Formula  Symmetry  System  Functional  Remark  Result  measured
α-PbO2-type MgF2  -  Li_i center  a hydrogen-like model (on r²SCAN's band mass)  a hydrogen-like estimate  donor depth below E_c 0.25 eV; deepest defect level measured from the nearest band edge 0.25 eV  -
Bi2TeS2  #160  Sn_Bi center, Wyckoff site 3a, x = 0, y = 0, z = 0.21  r²SCAN+rVV10 with HSE06 band edges  -  transition level ε(1-/1+) measured from the VBM 0.78 eV; transition level ε(1-/1+) measured down from the CBM 0.38 eV  -
C14H8Br2N2O2Re  #2  -  r²SCAN+rVV10  -  atomic volume 12.2 Å3/atom  -
SrSiF6  #148  -  AFQMC  -  E_coh 5.217 eV atom⁻¹  -
wolframite-type TaScO4  #13  -  r2SCAN  -  static k value 22.2  -
La-Zn-Al compound La2Zn3Al  #44  -  r2SCAN  -  V_zz(Al) 1.71 ×10²¹ V/m²; asymmetry parameter of the electric field gradient at Al 0.51; modulus of the aluminum nuclear quadrupole coupling e²Qq/h 6.06 MHz; highest nuclear quadrupole resonance frequency of aluminum 1.74 MHz  -
layered perovskite Ti2La2O7  #4  -  r²SCAN+U  -  mass density 5.75 g/cm^3; energy relative to the most stable decomposition products -26 meV atom⁻¹  density = 5.6 g/cm³
PtSi3As2  #1  -  r2SCAN  signs depend on the cell's orientation  electro-optic tensor element r12 1.60 pm/V; electro-optic tensor element r61 1.38 pm/V; electro-optic tensor element r21 1.05 pm/V; electro-optic tensor element r62 0.93 pm/V; electro-optic tensor element r52 -0.83 pm/V; electro-optic tensor element r41 -0.80 pm/V  -
TiTlHF6  #1  -  r2SCAN  -  number of electrons in occupied 6s states per Tl atom 1.9; occupied Tl 6s band center relative to the valence band maximum -1.03 eV; number of electrons in occupied 6p states per Tl atom 0.3; occupied Tl 6p band center relative to the valence band maximum -3.26 eV; number of electrons in occupied 3d states per Ti atom 1.8; occupied Ti 3d band center relative to the valence band maximum -3.87 eV  -
La-Zr-Pt compound LaZr2Pt2  #139  -  r2SCAN  -  ΔH_f -0.97 eV atom⁻¹  -
europium hafnium oxide EuHfO3  #74  -  HSE06  -  calculated E_g (direct) 2.18 eV  -
ScSeCl  #131  -  r²SCAN+rVV10  -  convex hull distance ΔE_hull 19 meV atom⁻¹; E_coh 4.94 eV atom⁻¹; mass density 3.49 g/cm^3  -